Simulation summary

Within DFT (PBEsol), platinum on the gold site (site 1 of 3) in Au4 In1 Si3 Sr2 in P-4m2, No. 115 (12.5% Pt doping) is found to have a mean density of states in a window of roughly ±0.4 eV centred on EF of 0.393 states/eV per atom.

Hf4 Se8 Te2 Zr1 in P3m1, No. 156 (at 2 GPa) was studied in r2SCAN+rVV10, where its mean density of states in a window of roughly ±0.4 eV centred on EF equals 0.161 states/eV per atom.

Cu2 O3 Sr1 in Cmmm, No. 65 was studied in HSE06 hybrid DFT, where its mean density of states in a window of roughly ±0.4 eV centred on EF equals 0.232 states/eV per atom.

Within r2SCAN meta-GGA, Rh5Cd in P4/mmm is found to have a mean density of states in a window of roughly ±0.4 eV centred on EF of 1.217 states/eV per atom and an ω_max(Γ) of the simulation cell of 226.8 1/cm.

Molybdenum on the palladium site in Pd1 Ta1 in P4/nmm, No. 129 (on 1 of 16 sublattice sites) was studied in DFT (PBEsol), where its mean density of states in a window of roughly ±0.4 eV centred on EF equals 0.600 states/eV per atom.

Ga1 Hf3 Rh6 Zn2 in Immm, No. 71 was studied in r2SCAN+rVV10, where its mean density of states in a window of roughly ±0.4 eV centred on EF equals 0.430 states/eV per atom.

Within DFT (PBEsol), Al5 Ir1 Ni3 Ru1 in P-1, No. 2 (P-1 site ordering, fraction of unlike pairs = 33%) is found to have a mean density of states in a window of roughly ±0.4 eV centred on EF of 0.542 states/eV per atom and an energy per atom referenced to the Cm atomic arrangement of 1.001 meV per atom.

Al5 Pd3 Ru3 Sn1 in Cmm2, No. 35 (biaxially strained by -0.5% in the (001) plane) was studied in TASK, where its mean density of states in a window of roughly ±0.4 eV centred on EF equals 0.216 states/eV per atom.

CoPdNi2Te6 in R3 was studied in vdW-DF2, where its mean density of states in a window of roughly ±0.4 eV centred on EF equals 0.633 states/eV per atom.

The neutral platinum vacancy (next to 3 Se and 3 Te) in Pt1 Se1 Te1 in C2/m, No. 12 (cell size N_atoms = 36) was studied in HSE06+D3(BJ), where its mean density of states in a window of roughly ±0.4 eV centred on EF equals 0.216 states/eV per atom.

Within HSE06 hybrid DFT, Ge substituting for Ga in Ti4AuGaC2 in P-6m2 (1 in 4) is found to have a mean density of states in a window of roughly ±0.4 eV centred on EF of 0.419 states/eV per atom.

Within rMS-RPBEl, the neutral titanium vacancy (site 1 of 2) in C1 Ta1 Ti1 in R3m, No. 160 (cell size N_atoms = 24) is found to have a mean density of states in a window of roughly ±0.4 eV centred on EF of 0.522 states/eV per atom.